Simulation summary

crystal	symmetry	system	method	calculated band gap [eV]
CrMn<sub>3</sub>O<sub>6</sub>	#206	-	r²SCAN+U	0.57
CHfZr	#12	-	r²SCAN	0.00
AuBr<sub>2</sub>Cl<sub>2</sub>Cu	#15	-	r²SCAN+rVV10	0.25
CaSe2O6	P21/c	-	HSE	5.23
BeGa<sub>2</sub>O<sub>4</sub>	#9	-	r²SCAN	3.75
BiPbTe<sub>3</sub>	#162	cell parameters taken from GeBiTe<sub>3</sub>	r²SCAN+D3(BJ)	0.00
MoTaW<sub>4</sub>	#2	-	r²SCAN	0.00
Mo<sub>8</sub>W	#139	ε<sub>biax</sub> = +3.6% in the (100) plane	HSE	0.00